DFT results

Calculations on VTi$_{2}$Si$_{2}$C$_{5}$ in P3m1 with GGA-PBEsol yield a net magnetic moment per f.u. of 0.05 Bohr magnetons.
With r²SCAN, we obtain for AcRh in Fm$\bar{3}$m a net magnetic moment per f.u. of 0.00 Bohr magnetons.
With GGA-PBEsol, we obtain for inverse Heusler Mn$_{2}$RuSn in F$\bar{4}$3m (remark: doubtful: the cells may be in different spin or electronic states, so their differences needn't come from the stated change; other calculations of this phase find no net moment) a net magnetic moment per f.u. of 6.06 Bohr magnetons.
With r²SCAN, we obtain for MgTa$_{4}$H$_{6}$ in R$\bar{3}$m a net magnetic moment per f.u. of 0.00 Bohr magnetons.